First-principles data

crystal & symmetry & functional & result \\
\hline
CoZr3Si3 & C2/m, monoclinic & r2SCAN & unit cell volume 461.2 Å³; number of formula units Z 4; volume per atom 16.47 Å³ \\
NaHg8 & P6/mmm & r2SCAN & unit cell volume 231.4 Å³; number of atoms in the cell 9 \\
KClF2 & P6_3/mmc, hexagonal & LDA & unit cell volume 161.1 Å³; number of formula units Z 2 \\
Os2Sr3O9 & R-3m, rhombohedral & r2SCAN & unit cell volume (hexagonal axes) 527.9 Å³; number of atoms in the cell 42; volume per atom 12.57 Å³ \\
In2CaP2 & R-3m, rhombohedral & r2SCAN & unit cell volume (hexagonal axes) 373.1 Å³; number of atoms in the cell 15 \\
double perovskite RuNiNd2O6 & - & r2SCAN+U & unit cell volume 241.2 Å³; number of formula units Z 2 \\
V2Ti3N5 & P6_3/mmc, hexagonal & r2SCAN & unit cell volume 185.6 Å³; number of atoms in the cell 20 \\
AlZn3 & P6_3/mmc, hexagonal & PET-OMat-S (machine-learned potential) & unit cell volume (Z = 2) 125.4 Å³ \\
Sn4CuNi23Ge2TeSe3 & P4mm, tetragonal & r2SCAN & unit cell volume 445.7 Å³; number of formula units Z 1 \\
SrKTe4 & P4/nbm, tetragonal & r2SCAN & unit cell volume 446.5 Å³; number of formula units Z 2 \\
Cu2LiNaO4 & P-1, triclinic & SevenNet-l3i5 (machine-learned potential) & unit cell volume 87.64 Å³; number of atoms in the cell 8; volume per atom 10.96 Å³ \\
NiCu3CsTe3 & Pmm2, orthorhombic & r2SCAN+rVV10 & unit cell volume (8 atoms) 192.1 Å³ \\
RuSn7Ag16Te8S16 & P1, triclinic & r2SCAN+rVV10 & unit cell volume 1239 Å³; number of atoms in the cell 48 \\
Sn4AgPd & P4/mmm, tetragonal & SCAN+rVV10 & unit cell volume 141.2 Å³; number of formula units Z 1 \\
RbK3SeO4 & R3m, rhombohedral & vdW-DF-cx & unit cell volume (hexagonal axes, 27 atoms) 591.7 Å³; volume per atom 21.92 Å³ \\
Sn2CSi & C2, monoclinic & MS0 & unit cell volume 320.8 Å³; number of atoms in the cell 16 \\